First-principles data

| Compound | System | Theory | Remark | Solution enthalpy at the solid solubility limit [eV] | Solute relaxation volume [Å³ per solute atom] | Impurity moment μ_imp [Bohr magnetons] |
|---|---|---|---|---|---|---|
| B2 CuZn | isolated Mn solute atom | r2SCAN | it replaces Zn | 0.23 | 1.8 | 3.9 |